First-principles data

OsSmBa$_{2}$O$_{6}$ in Fm-3m, no. 225
functional: hybrid DFT (HSE06)
remark: 4f levels left out
calculated least direct gap: 2.14 eV